First-principles data

At the r²SCAN+rVV10 level, C3H12Ga2N2Se7 (space group P2_1, no. 4) shows a C46 of 1.4 GPa.
According to r²SCAN+U, Co1 Na2 O10 Si4 (space group P-1, no. 2) has a C45 of -5.1 GPa, a C46 of -1.3 GPa and a C56 of -1.1 GPa.